First-principles data

[PET-OMAD-S (machine-learned potential)] Cr2WTa [Fm-3m]: polycrystalline longitudinal sound velocity = 5.110 km/s, speed of sound (shear waves, polycrystal) = 2.554 km/s, elastic Debye temperature θ_D = 355.2 K
[DFT (PBEsol)] Ni5AuPt4 [P4/mmm]: polycrystalline longitudinal sound velocity = 4.742 km/s, speed of sound (shear waves, polycrystal) = 2.423 km/s, elastic Debye temperature θ_D = 343.6 K
[hybrid DFT (HSE06)] TaZnAl2 [P4/mmm]: polycrystalline longitudinal sound velocity = 5.536 km/s, speed of sound (shear waves, polycrystal) = 3.225 km/s, elastic Debye temperature θ_D = 428.4 K
[MACE-MPA-0+D3(BJ) (machine-learned potential)] In2Al4PSb5 [Aem2]: polycrystalline longitudinal sound velocity = 4.373 km/s, speed of sound (shear waves, polycrystal) = 2.237 km/s, elastic Debye temperature θ_D = 243.0 K
[PET-OMat-S+D3(BJ) (machine-learned potential)] NbAg3S4 [P-43m]: polycrystalline longitudinal sound velocity = 3.201 km/s, speed of sound (shear waves, polycrystal) = 1.671 km/s, elastic Debye temperature θ_D = 187.5 K